At the r2SCAN level, Sr3W2O9 (space group R-3c) shows a magnetic moment of 0.00 μB per formula unit.
At the LDA level, CoAgCu2 (space group P4/mmm) (remark: another spin order may be lower) shows a magnetic moment of 1.49 μB per formula unit.
According to r2SCAN, Sr2P (space group R-3m) (remark: the magnetic order is undecided) has a magnetic moment of 0.8 μB per formula unit.
At the HSE06+D3 level, Sb2SiSe5 (space group P2_1/c) shows a magnetic moment of 0.00 μB per formula unit.
According to PBE, Fe3Co2Pd (space group P4/mmm) (remark: another spin order may be lower) has a magnetic moment of 11.97 μB per formula unit.
At the r2SCAN level, InGaTe2 (space group P-6m2) shows a magnetic moment of 0.00 μB per formula unit.
At the r2SCAN level, Cu2NiIn (space group P4mm) shows a magnetic moment of 0.00 μB per formula unit.
According to r2SCAN, V5O12 (space group P-1) (remark: the magnetic order is undecided) has a magnetic moment of 1.00 μB per formula unit.